The (010) face of CaLa₂MoO₆ [#14] (top layer O, then O and LaO) was studied in r²SCAN+U, where its moment within spheres of topmost atoms (Mo) equals 0.99 μB. Within r²SCAN+rVV10, CdPaI2F6 [Cmmm] is found to have an electrons per atom (filled shells, I 5p) of 5.1, a band centre from the Fermi level (filled shells, I 5p) of -2.80 eV, an electrons per atom (filled shells, F 2p) of 5.4 and a band centre from the Fermi level (filled shells, F 2p) of -5.95 eV. LiIn₄Al₃As₆Te₂ [#81] was studied in r²SCAN+rVV10, where its shear modulus equals 24 GPa and its Young's modulus equals 63 GPa. Within r2SCAN, LaMnN2 [Pmmn] (at 300 K) is found to have a median free path (heat carriers) of 29 nm, a median speed (heat carriers) of 3.2 km/s and a median lifetime (heat carriers) of 9.3 ps. Within r2SCAN, Sc₂ZrPt₂ [#127] is found to have a quadrupole coupling size (Zr) of 34.1 MHz and a highest NQR line (Zr) of 10.2 MHz. Within HSE06, the Zn–N complex (ZnAl–NO) in alpha-Al₂O₃ (remark: N_O–Zn_Al(+4) may not be converged; the host may rearrange around N_O–Zn_Al(+3)) is found to have a transition level above valence band (+4/+3) of 0.15 eV and a transition level below conduction band (+4/+3) of 7.96 eV. Ca8Bi3Sb3 [C2] was studied in r²SCAN+rVV10, where its plasma frequency equals 1.90 eV, its rms Fermi velocity equals 2.48 ×10⁵ m/s, its resistivity times mean free path equals 38.8 ×10⁻¹⁶ Ω m², its lowest plasma frequency equals 1.78 eV, its highest plasma frequency equals 2.00 eV and its resistivity times mean free path along best axis equals 34.0 ×10⁻¹⁶ Ω m². NH₄VBr₃ [#173] was studied in r²SCAN+U+rVV10, where its energy above hull equals 3 meV/atom and its density equals 3.44 g/cm³. Ta2Co2RuIrZn2 [P-4m2] was studied in r2SCAN, where its bulk modulus equals 222 GPa. Within r²SCAN+rVV10, Ca₃Cu₂O₄Br₂ [#139] is found to have an elastic constant (C11) of 213 GPa, an elastic constant (C12) of 87.9 GPa, an elastic constant (C13) of 19.7 GPa, an elastic constant (C33) of 37.8 GPa, an elastic constant (C44) of 24.1 GPa and an elastic constant (C66) of 83.2 GPa. Sc₅SbTe₄ [#166] was studied in linear response in r²SCAN, where its electron-phonon coupling λ equals 0.29. Within r²SCAN+rVV10, KCd₂Cl₅ [#63] is found to have a mean Bader charge (K) of 0.88 e, a mean Bader charge (Cd) of 1.22 e and a mean Bader charge (Cl) of -0.66 e. Within r²SCAN+rVV10, amorphous Si50Al29Zr21 oxide (remark: a learned potential made the glass; this method failed its lab check; its conductivities tend to be low) is found to have a Allen-Feldman thermal conductivity (100 K) of 0.427 W/(m K), a Allen-Feldman thermal conductivity (150 K) of 0.603 W/(m K), a Allen-Feldman thermal conductivity (200 K) of 0.729 W/(m K), a Allen-Feldman thermal conductivity (250 K) of 0.820 W/(m K), a Allen-Feldman thermal conductivity (400 K) of 0.980 W/(m K) and a Allen-Feldman thermal conductivity (500 K) of 1.04 W/(m K). The (011̄2) face of 1:2 ordered perovskite Ba₃MgTa₂O₉ (top layer a half layer of O, then BaTaO, from the bulk band edges) was studied in HSE06, where its surface electron affinity equals 1.6 eV. Within r²SCAN+rVV10, C₁₁H₁₀MoNO₄Pt [#2] is found to have a distance to the next valence band of 0.00 eV. Sm₃AgSiS₇ [#173] (at a temperature of 300 K) was studied in r2SCAN, where its median speed (heat carriers along the worst direction) equals 1.8 km/s and its median lifetime (heat carriers along the worst direction) equals 16 ps. Within HSE06, a Li-for-Si substitution (LiSi) in 4H-SiC (on the 2a site, fractional coordinates 0, 0, 0) is found to have a zero phonon line (electron capture at charge -1) of 1.59 eV, a relaxation energy (electron capture at charge -1) of 0.30 eV, a mean phonon energy (electron capture at charge -1) of 68 meV, a lower bound on the Huang Rhys factor (electron capture at charge -1) of 4.4, a classical barrier to nonradiative capture (electron capture at charge -1) of 1.40 eV and an emission peak if radiative (electron capture at charge -1) of 1.29 eV. SnSi₄C₅ [#44] was studied in PBEsol, where its formation energy equals 0.0 eV per atom. Within r²SCAN+rVV10, C₁₇H₁₁N₃ [#2] is found to have an energy above hull of 233 meV/atom, a cohesive energy of 5.45 eV/atom and a density of 1.42 g/cm³. ScSbTe3 [Fddd] (temperature: 600, bands: hse06, carriers: holes, doping: 19) was studied in strained cells' levels (r²SCAN, without spin-orbit coupling), where its holes' deformation potential equals 2.2 eV. Within HSE06, the (010) face of RhPtGe₂ [#31] (t_film = 5.5 Å) (remark: doubtful) is found to have a work function of 4.8 eV. Within r²SCAN+rVV10, Cs₁₀AlO₅ [#58] is found to have an energy above hull of 0.0 meV/atom, a cohesive energy of 3.04 eV/atom and a density of 2.99 g/cm³. Within PET-MAD-S 1.6+D3(BJ) (machine-learned potential), La₃CuSnSe₇ [#173] (uniaxial [112̄0] strain of -1.5%) is found to have a lowest optical phonon at the zone centre (negative if imaginary) of 19.95 cm⁻¹. an amorphous solid of 70.0% TeO2, 20.0% WO3, 10.0% La2O3 by moles was studied in r²SCAN+rVV10 (remark: a learned potential made the glass; this method failed its lab check; its conductivities tend to be low), where its Allen-Feldman thermal conductivity (600 K) equals 0.560 W/(m K). Within r2SCAN, the vacancy–Nb complex (VO–NbSn) in rutile SnO₂ (remark: at or just beyond a band edge in HSE06) is found to have a transition level above valence band (+1/0) of 2.36 eV. Within r2SCAN, ScTi₂In₄ [#139] is found to have a states at the Fermi level of 0.56 per eV per atom. Within r2SCAN, Al₄Se₃S₂ [#12] is found to have a lowest optical phonon at the zone centre (negative if imaginary) of 100.8 cm⁻¹. Antisite Pb on the Zr sublattice (PbZr) in Pb₄ZrTi₃O₁₂ [#107] was studied in r²SCAN with HSE06 band edges, where its emission width at 300 K (hole capture at charge -2) equals 0.60 eV. Co₃GeSe₅ [#10] was studied in r2SCAN, where its largest atomic moment equals 1.09 μB, its magnetisation equals 0.09 T, its size of the spin polarisation at Fermi level equals 83 % and its lead of parallel spins over the best other order equals 11 meV per magnetic atom. YWN₃ [#11] (at a temperature of 600 K) was studied in r2SCAN, where its frequency below which heat is carried (50%) equals 64 cm-1 and its frequency below which heat is carried (90%) equals 286 cm-1. Within Boltzmann equation in PET-MAD, on a structure that the potential relaxed and DFT didn't, CuAlO₂ [#194] (temperature: 300, grain: 20) is found to have a mean lattice thermal conductivity at 300 K by the Boltzmann equation in a learned potential of 61.31 W/(m K), a lattice thermal conductivity in its best direction at 300 K by the Boltzmann equation in a learned potential of 74.66 W/(m K), a lattice thermal conductivity in its worst direction at 300 K by the Boltzmann equation in a learned potential of 54.64 W/(m K), a ratio of the best direction's lattice thermal conductivity to the worst's at 300 K by the Boltzmann equation in a learned potential of 1.37, a mean lattice thermal conductivity with one isotope of each element at 300 K by the Boltzmann equation in a learned potential of 62.94 W/(m K) and a mean width of the phonons, as a share of their frequency, at 300 K by the Boltzmann equation in a learned potential of 1.34 %. Experiment gives CuAlO2 (delafossite, R-3m) a thermal conductivity of 3.5 W/(m K) (298 K). Mg₄RhZn [#140] was studied in r2SCAN, where its electrons per atom (filled shells, Rh 4d) equals 9.1, its band centre from the Fermi level (filled shells, Rh 4d) equals -2.40 eV, its electrons per atom (filled shells, Zn 3d) equals 10 and its band centre from the Fermi level (filled shells, Zn 3d) equals -7.50 eV.